DFT results

Sn<sub>4</sub>Au<sub>4</sub>Ba<sub>3</sub> (No. 71) | r²SCAN | density: 8.65 g/cm³ | energy above competing phases: 35 meV/atom | cohesive energy: 3.68 eV/atom | states at Fermi level: 0.57 per eV per atom
ScSbN (No. 12) | r²SCAN+rVV10 | density: 5.68 g/cm³ | energy above competing phases: 43 meV/atom | cohesive energy: 5.40 eV/atom | states at Fermi level: 0.16 per eV per atom